Calculated properties

β-FeSe in P4/nmm, at 300 K; r²SCAN+rVV10; median group velocity of heat-carrying phonons along the direction of lowest thermal conductivity 1.1 km s⁻¹; median phonon scattering time for heat-carrying modes in the direction of poorest heat conduction 52 ps
Ca2CuCoN2 in Pmmm, evaluated at temperature T = 300 K; r²SCAN; median v_g of heat-carrying phonons along the κ_max direction 4.4 km s⁻¹; median phonon lifetime (heat-carrying modes, κ_max direction) 6.3 ps
AlSiSe3 in P-31m, at 600 K; r²SCAN+rVV10; median v_g of heat-carrying phonons along the κ_max direction 2.6 km s⁻¹; median phonon lifetime (heat-carrying modes, κ_max direction) 7.3 ps
BaPdO2 in Cmcm, evaluated at temperature T = 300 K; r²SCAN; median group velocity of heat-carrying phonons along the direction of lowest thermal conductivity 1.3 km s⁻¹; median phonon scattering time for heat-carrying modes in the direction of poorest heat conduction 14 ps
CuGeO3 in C2/m, evaluated at temperature T = 600 K; r²SCAN+rVV10; median v_g of heat-carrying phonons along the κ_max direction 2.7 km s⁻¹; median phonon lifetime (heat-carrying modes, κ_max direction) 4.0 ps
HfZr2Se6 in P-3m1, evaluated at temperature T = 300 K; r²SCAN+rVV10; median group velocity of heat-carrying phonons along the direction of lowest thermal conductivity 1.4 km s⁻¹; median phonon scattering time for heat-carrying modes in the direction of poorest heat conduction 45 ps
NaBeAs in P63/mmc, at 600 K; r²SCAN; median v_g of heat-carrying phonons along the κ_max direction 2.7 km s⁻¹; median phonon lifetime (heat-carrying modes, κ_max direction) 3.5 ps
ThSe3 in P21/m, at 300 K; r²SCAN+rVV10; median v_g of heat-carrying phonons along the κ_max direction 1.3 km s⁻¹; median phonon lifetime (heat-carrying modes, κ_max direction) 20 ps
WMoTeSeS2 in P3m1, evaluated at temperature T = 300 K; r²SCAN+rVV10; median v_g of heat-carrying phonons along the κ_max direction 2.4 km s⁻¹; median phonon lifetime (heat-carrying modes, κ_max direction) 41 ps
Cs2PtC2 in P-3m1, at 600 K; r²SCAN; median group velocity of heat-carrying phonons along the direction of lowest thermal conductivity 1.0 km s⁻¹; median phonon scattering time for heat-carrying modes in the direction of poorest heat conduction 2.8 ps
YH2Br in P-3m1, evaluated at temperature T = 600 K; r²SCAN+rVV10; median group velocity of heat-carrying phonons along the direction of lowest thermal conductivity 2.3 km s⁻¹; median phonon scattering time for heat-carrying modes in the direction of poorest heat conduction 41 ps
LiAg3Ru2O6 in C2/m, evaluated at temperature T = 600 K; r²SCAN; median v_g of heat-carrying phonons along the κ_max direction 3.4 km s⁻¹; median phonon lifetime (heat-carrying modes, κ_max direction) 10 ps